Simulation summary

When CoAuTe2 (R-3m) is calculated with hybrid DFT (HSE06), the max abs(m) in Co atomic spheres is 0.20 μ_B. When C6H4BCl3N2Se (C2/m) is calculated with r2SCAN+rVV10, the energy separation between the two highest valence bands is 0.49 eV. When Sr2Cu2ZrSe5 (C2/m) is calculated with DFT (r2SCAN), the strontium phonon band centre is 99 cm⁻¹, the copper phonon band centre is 122 cm⁻¹, the zirconium phonon band centre is 127 cm⁻¹ and the selenium phonon band centre is 140 cm⁻¹. When Fe3Co2Al3 (R3m) is calculated with DFT (r2SCAN), the largest site-resolved magnetic moment is 2.89 μ_B, the volume magnetization μ0M is 0.00 T, the Fermi-level spin polarization magnitude is 0.00 % and the energetic preference for ferromagnetism over the lowest-lying alternative ordering is -27 meV per magnetic atom. We ran hybrid DFT (HSE06) on Cs6ICl5 (C2/m) and found that its calculated smallest direct gap is 5.42 eV, its calculated Eg (with SOC) is 5.16 eV and its calculated direct gap Eg,dir with spin-orbit coupling included is 5.16 eV. When OsBeGe(0001) (P3112) is calculated with DFT (r2SCAN), the surface energy is 1.97 J/m^2. When NiInCr4S8 (F-43m) is calculated with DFT (r2SCAN), the shortest Ni–S distance is 2.27 Å, the shortest Cr–S distance is 2.40 Å and the shortest In–S distance is 2.43 Å. When Ta7Mo (P4/mmm) is calculated with r2SCAN+rVV10, the intermediate-to-maximum principal plasma frequency ratio is 1, the solar absorptance αs (flat surface) is 33 %, the light transmittance τv of a layer of thickness 10 nm under daylight illumination is 33 %, the Q_LSP (−ε′/ε″) at 1064 nm is 2.85, the R at 1064 nm is 90 % and the absolute reflectance anisotropy between polarizations at 1064 nm is 1 points. We ran DFT (r2SCAN) on Ca4Si2O7F2 (P21/c) (at 300 K) and found that its lattice heat conductivity is 1.6 W m-1 K-1, its lattice thermal conductivity without isotope scattering is 1.6 W m-1 K-1, its lattice contribution to the thermal conductivity with 100 nm grains is 1.5 W m-1 K-1, its phonon thermal diffusivity Dph is 0.70 mm²/s, its constant-volume heat capacity is 2.27 MJ/(m³ K) and its heat-capacity-weighted anharmonic linewidth (% of frequency) is 5.7. We ran r2SCAN+rVV10 on CdC5ONH5Cl2 (C2/c) and found that its energy separation between the two highest valence bands is 0.39 eV. We ran DFT (r2SCAN) on HfVPt6 (Fm-3m) and found that its ρ_calc is 18.75 g/cm^3, its energy above the convex hull of competing phases is 21 meV per atom, its cohesive energy (E_coh) is 6.46 eV/atom and its N(EF) is 0.61 per eV per atom. We ran DFT (r2SCAN) on Mg5In (Cmmm) and found that its shortest Mg–In distance is 3.12 Å and its minimum Mg–Mg interatomic distance is 3.14 Å. When C10H7BrClNO (P-1) is calculated with r2SCAN+rVV10, the hole effective mass at 4° from the a axis is 7.2 m0, the hole mass mh at 15 degrees from [111] is 22 m0 and the hole mass mh at 16 degrees from [01−1] is 48 m0. When nitrogen at an interstitial site in HfSiO4 (I41/amd) (in the growth that favours it most) is calculated with r2SCAN with HSE06 band edges, the formation energy at the VBM for charge state +2 is 3.06 eV, the formation energy at the VBM for charge state 0 is 6.48 eV and the formation energy at the VBM for charge state -1 is 9.52 eV. When Ba2Au2SnAs (P-6m2) is calculated with DFT (r2SCAN), the perceptual lightness L* is 71, the CIELAB red-green coordinate a* is 2, the CIELAB yellow-blue coordinate b* is 5 and the CIELAB chroma C* is 6. When CdIn4Sb4Se (R3m) is calculated with HSE06+SOC, the undoped Seebeck coefficient at 300 K is -101 μV/K, the undoped Seebeck coefficient at 600 K is -84 μV/K and the undoped Seebeck coefficient at 900 K is -86 μV/K.